glassy Zr0.5Ti0.3Pb0.2O1.8; r2SCAN+rVV10 (remark: a learned potential made the glass); density: 5.70 g/cm³